Calculated properties

Li2Ba2Pb7(P4O13)2(P2O7)2 (P-1) | DFT-r2SCAN | Bader partial charge averaged over Li sites: 0.91 e | Bader partial charge averaged over Ba sites: 1.71 e | Bader partial charge averaged over Pb sites: 1.56 e | Bader partial charge averaged over P sites: 3.86 e | Bader partial charge averaged over O sites: -1.56 e
Re3Se4Br (P21/c) | DFT-r2SCAN | Bader partial charge averaged over Re sites: 0.76 e | Bader partial charge averaged over Se sites: -0.45 e | Bader partial charge averaged over Br sites: -0.48 e
zinc-blende InSb (F-43m) | r2SCAN+rVV10 | Bader partial charge averaged over In sites: 0.53 e | Bader partial charge averaged over Sb sites: -0.53 e
SrTiNi<sub>2</sub> (P4/mmm) | DFT-r2SCAN | Bader partial charge averaged over Sr sites: 1.13 e | Bader partial charge averaged over Ti sites: 1.34 e | Bader partial charge averaged over Ni sites: -1.23 e
Ba<sub>3</sub>SnI<sub>8</sub> (C222) | r2SCAN+rVV10 | Bader partial charge averaged over Ba sites: 1.50 e | Bader partial charge averaged over Sn sites: 0.98 e | Bader partial charge averaged over I sites: -0.69 e
GdGaF<sub>6</sub> (R-3) | DFT-r2SCAN | Bader partial charge averaged over Gd sites: 2.40 e | Bader partial charge averaged over Ga sites: 2.23 e | Bader partial charge averaged over F sites: -0.77 e
C<sub>12</sub>H<sub>10</sub>N<sub>2</sub>O<sub>3</sub> (P-1) | r2SCAN+rVV10 | Bader partial charge averaged over C sites: 0.20 e | Bader partial charge averaged over H sites: 0.07 e | Bader partial charge averaged over O sites: -0.72 e | Bader partial charge averaged over N sites: -0.48 e
C<sub>15</sub>H<sub>15</sub>NO<sub>3</sub>S (P-1) | r2SCAN+rVV10 | Bader partial charge averaged over C sites: 0.07 e | Bader partial charge averaged over H sites: 0.09 e | Bader partial charge averaged over O sites: -1.33 e | Bader partial charge averaged over N sites: -1.45 e | Bader partial charge averaged over S sites: 3.14 e
BaAl<sub>2</sub>Si<sub>3</sub>O<sub>4</sub>N<sub>4</sub> (Cmc2<sub>1</sub>) | DFT-r2SCAN | Bader partial charge averaged over Ba sites: 1.67 e | Bader partial charge averaged over Al sites: 2.55 e | Bader partial charge averaged over Si sites: 3.23 e | Bader partial charge averaged over O sites: -1.70 e | Bader partial charge averaged over N sites: -2.41 e
La<sub>4</sub>YTe<sub>7</sub> (Cm) | r2SCAN+rVV10 | Bader partial charge averaged over La sites: 1.70 e | Bader partial charge averaged over Y sites: 1.82 e | Bader partial charge averaged over Te sites: -1.23 e
chalcopyrite BeSnN<sub>2</sub> | DFT-r2SCAN | Bader partial charge averaged over Be sites: 1.73 e | Bader partial charge averaged over Sn sites: 1.95 e | Bader partial charge averaged over N sites: -1.84 e
ScFe<sub>6</sub>Ga<sub>6</sub> (Immm) | DFT-r2SCAN | Bader partial charge averaged over Sc sites: 1.54 e | Bader partial charge averaged over Fe sites: -0.09 e | Bader partial charge averaged over Ga sites: -0.16 e
Ba3NiZn3 (C2/m) | DFT-r2SCAN | Bader partial charge averaged over Ba sites: 1.02 e | Bader partial charge averaged over Ni sites: -0.79 e | Bader partial charge averaged over Zn sites: -0.76 e
Ba<sub>2</sub>SmUS<sub>6</sub> (P2<sub>1</sub>/c) | r2SCAN+rVV10 | Bader partial charge averaged over Ba sites: 1.53 e | Bader partial charge averaged over Sm sites: 1.94 e | Bader partial charge averaged over U sites: 2.19 e | Bader partial charge averaged over S sites: -1.20 e
CaYRhGe2 (C2/m) | DFT-r2SCAN | Bader partial charge averaged over Ca sites: 1.35 e | Bader partial charge averaged over Y sites: 1.67 e | Bader partial charge averaged over Rh sites: -1.05 e | Bader partial charge averaged over Ge sites: -0.98 e
Ba<sub>2</sub>AuAl<sub>7</sub> (P-4m2) | DFT-r2SCAN | Bader partial charge averaged over Ba sites: 1.16 e | Bader partial charge averaged over Au sites: -1.89 e | Bader partial charge averaged over Al sites: -0.06 e
C<sub>2</sub>H<sub>2</sub>Cl<sub>4</sub> (P2<sub>1</sub>2<sub>1</sub>2<sub>1</sub>) | r2SCAN+rVV10 | Bader partial charge averaged over C sites: 0.26 e | Bader partial charge averaged over H sites: 0.15 e | Bader partial charge averaged over Cl sites: -0.21 e
CuIn<sub>5</sub> (P4/mmm) | DFT-r2SCAN | Bader partial charge averaged over Cu sites: -0.24 e | Bader partial charge averaged over In sites: 0.05 e
Mg<sub>2</sub>In<sub>2</sub>Sn (C2/c) | DFT-r2SCAN | Bader partial charge averaged over Mg sites: 1.47 e | Bader partial charge averaged over In sites: -0.66 e | Bader partial charge averaged over Sn sites: -1.63 e
Rb<sub>2</sub>ScPuS<sub>4</sub> (P2/m) | r2SCAN+rVV10 | Bader partial charge averaged over Rb sites: 0.79 e | Bader partial charge averaged over Sc sites: 1.90 e | Bader partial charge averaged over Pu sites: 1.82 e | Bader partial charge averaged over S sites: -1.32 e
Rb<sub>2</sub>AsF<sub>6</sub> (Fm-3m) | DFT-r2SCAN | Bader partial charge averaged over Rb sites: 0.92 e | Bader partial charge averaged over As sites: 2.51 e | Bader partial charge averaged over F sites: -0.73 e
Mg<sub>2</sub>ZnMnO<sub>4</sub> (I-42m) | r2SCAN+U | Bader partial charge averaged over Mg sites: 1.73 e | Bader partial charge averaged over Zn sites: 1.24 e | Bader partial charge averaged over Mn sites: 1.42 e | Bader partial charge averaged over O sites: -1.53 e
Si2Te2I (P-1) | r2SCAN+rVV10 | Bader partial charge averaged over Si sites: 0.73 e | Bader partial charge averaged over Te sites: -0.47 e | Bader partial charge averaged over I sites: -0.52 e
CeZn<sub>11</sub> (I4<sub>1</sub>/amd) | DFT-r2SCAN | Bader partial charge averaged over Ce sites: 1.42 e | Bader partial charge averaged over Zn sites: -0.13 e
Ru<sub>4</sub>Al<sub>13</sub> (C2/m) | DFT-r2SCAN | Bader partial charge averaged over Ru sites: -4.87 e | Bader partial charge averaged over Al sites: 1.50 e
Ti<sub>2</sub>IrGa (Cmmm) | DFT-r2SCAN | Bader partial charge averaged over Ti sites: 1.27 e | Bader partial charge averaged over Ir sites: -1.84 e | Bader partial charge averaged over Ga sites: -0.70 e
Pd<sub>5</sub>GaSi (P4/mmm) | DFT-r2SCAN | Bader partial charge averaged over Pd sites: -0.33 e | Bader partial charge averaged over Ga sites: 0.68 e | Bader partial charge averaged over Si sites: 0.99 e
Hf<sub>4</sub>Zn<sub>3</sub>Al (Pmm2) | DFT-r2SCAN | Bader partial charge averaged over Hf sites: 1.01 e | Bader partial charge averaged over Zn sites: -1.21 e | Bader partial charge averaged over Al sites: -0.38 e
KHIBr (Pm) | r2SCAN+rVV10 | Bader partial charge averaged over K sites: 0.85 e | Bader partial charge averaged over H sites: 0.22 e | Bader partial charge averaged over I sites: -0.68 e | Bader partial charge averaged over Br sites: -0.38 e
Y<sub>3</sub>NiAg<sub>2</sub>In<sub>3</sub> (P-62m) | DFT-r2SCAN | Bader partial charge averaged over Y sites: 1.65 e | Bader partial charge averaged over Ni sites: -0.89 e | Bader partial charge averaged over Ag sites: -1.41 e | Bader partial charge averaged over In sites: -0.42 e
Sc6Fe2Rh (Immm) | DFT-r2SCAN | Bader partial charge averaged over Sc sites: 1.14 e | Bader partial charge averaged over Fe sites: -1.92 e | Bader partial charge averaged over Rh sites: -3.01 e
Hf<sub>4</sub>NiPt (I422) | DFT-r2SCAN | Bader partial charge averaged over Hf sites: 0.89 e | Bader partial charge averaged over Ni sites: -1.28 e | Bader partial charge averaged over Pt sites: -2.26 e